Crystal, Symmetry, Theory, Remark, Result
PbTe, P63/mmc, HSE06 with spin–orbit coupling, -, undoped Seebeck coefficient with scattering by density of states (300 K) -77 μV/K; undoped Seebeck coefficient with scattering by density of states (600 K) -55 μV/K; undoped Seebeck coefficient with scattering by density of states (900 K) -45 μV/K
SnS2 (tin(IV) sulfide), "R-3m, No. 166", r2SCAN with spin–orbit coupling, -, undoped Seebeck coefficient with scattering by density of states (900 K) -872 μV/K
Ag2ZnSnS4, I-42m, r2SCAN with spin–orbit coupling, "The undoped crystal's own electrons and holes change the coefficient by 10 μV/K or more up to 10¹⁸ per cm³ at 600 K and up to 10¹⁹ at 900 K, and the second set's often at heavier doping and lower temperature too. Those values, of which some even have their sign reversed, hang on the gap, and on giving electrons and holes the same relaxation time. r2SCAN usually makes a gap too narrow. HSE06 gives these bands a gap of 1.34 eV", undoped Seebeck coefficient with scattering by density of states (600 K) -537 μV/K; undoped Seebeck coefficient with scattering by density of states (900 K) -345 μV/K
Sn2Te5, "C2/m, No. 12", r2SCAN with spin–orbit coupling, "The undoped crystal's own electrons and holes change the coefficient by 10 μV/K or more up to 10¹⁸ per cm³ at 300 K, up to 10¹⁹ at 600 K and up to 10¹⁹ at 900 K, and the second set's often at heavier doping and lower temperature too. Those values hang on the gap, and on giving electrons and holes the same relaxation time. r2SCAN usually makes a gap too narrow. HSE06 gives these bands a gap of 0.32 eV", undoped Seebeck coefficient with scattering by density of states (300 K) 46 μV/K; undoped Seebeck coefficient with scattering by density of states (600 K) 68 μV/K; undoped Seebeck coefficient with scattering by density of states (900 K) 83 μV/K
Na2C6O4Br2·4H2O, "P-1, No. 2", r2SCAN with spin–orbit coupling, -, undoped Seebeck coefficient with scattering by density of states (900 K) 877 μV/K
skutterudite rhodium triantimonide, -, r2SCAN with spin–orbit coupling, "The undoped crystal's own electrons and holes change the coefficient by 10 μV/K or more up to 10¹⁸ per cm³ at 300 K, up to 10¹⁹ at 600 K and up to 10¹⁹ at 900 K, and the second set's often at heavier doping and lower temperature too. Those values hang on the gap, and on giving electrons and holes the same relaxation time. HSE06 gives these bands a gap of 0.09 eV", undoped Seebeck coefficient with scattering by density of states (300 K) 69 μV/K; undoped Seebeck coefficient with scattering by density of states (600 K) 39 μV/K; undoped Seebeck coefficient with scattering by density of states (900 K) 31 μV/K
Ag2PbGeS4, Ama2, r2SCAN with spin–orbit coupling, "The undoped crystal's own electrons and holes change the coefficient by 10 μV/K or more up to 10¹⁸ per cm³ at 900 K, and the second set's often at heavier doping and lower temperature too. Those values hang on the gap, and on giving electrons and holes the same relaxation time. r2SCAN usually makes a gap too narrow", undoped Seebeck coefficient with scattering by density of states (900 K) -36 μV/K
BiScTe3, "R3m, No. 160", HSE06 with spin–orbit coupling, -, undoped Seebeck coefficient with scattering by density of states (300 K) 25 μV/K; undoped Seebeck coefficient with scattering by density of states (600 K) 22 μV/K